DFT results

When InPd4BiSb2 in P1 is calculated with DFT (PBEsol), the DOS within ~0.4 eV of EF is 0.451 states/eV per atom and the ΔE relative to the Imm2 configuration is -8.630 meV atom⁻¹.

We ran optB88-vdW on Ca2MgAu3Al4 in C222 and found that its DOS within ~0.4 eV of EF is 0.500 states/eV per atom.

We ran DFT (PBEsol) on Ni on the Co site (Ni_Co) in FeCo2Pt in P4/mmm (1 out of 16) and found that its DOS within ~0.4 eV of EF is 1.051 states/eV per atom, its spin polarisation in the vicinity of the Fermi level is -36.07 %, its total magnetization of the cell is 49.67 μ_B and its max. atomic spin moment ms is 2.787 μ_B.

When RuAsO4 in I41md is calculated with HISS, the DOS within ~0.4 eV of EF is 0.201 states/eV per atom.

When BaTl2O4 in Cmcm (+1.5% uniaxial deformation along [001]) is calculated with vdW-DF-cx, the DOS within ~0.4 eV of EF is 0.334 states/eV per atom.

When FeCoPd4Cu10 in C2/m is calculated with HSE12s, the DOS within ~0.4 eV of EF is 0.262 states/eV per atom, the spin polarisation in the vicinity of the Fermi level is -20.82 % and the max. atomic spin moment ms is 3.592 μ_B.

We ran LAK on PtPd2Te4Se2 in Cm (remark: doubtful: the average over energy may be far from the value at the Fermi level itself, and can even change the other way) and found that its DOS within ~0.4 eV of EF is 0.357 states/eV per atom.

We ran hybrid DFT (HSE06) on Zr2FeSi3 in P6_3/mmc and found that its DOS within ~0.4 eV of EF is 0.488 states/eV per atom.

We ran DFT (LDA) on Bi on the Sc site (Bi_Sc) in ScCoBN in P4/nmm (1 out of 8) and found that its DOS within ~0.4 eV of EF is 0.340 states/eV per atom.

We ran DFT (PBEsol) on a neutral B interstitial in Ti3FePd12 in P-6m2 (48-atom cell) and found that its DOS within ~0.4 eV of EF is 0.493 states/eV per atom, its spin polarisation in the vicinity of the Fermi level is -38.71 % and its max. atomic spin moment ms is 3.399 μ_B.

When Ni substituting for Pd (site 4 of 7) in Pt5Pd7 in Cm (1 in 21) is calculated with DFT (PBEsol), the DOS within ~0.4 eV of EF is 1.590 states/eV per atom and the spin polarisation in the vicinity of the Fermi level is -5.45 %.

We ran rev-vdW-DF2 on Ta6C5 in C2/m and found that its DOS within ~0.4 eV of EF is 0.323 states/eV per atom.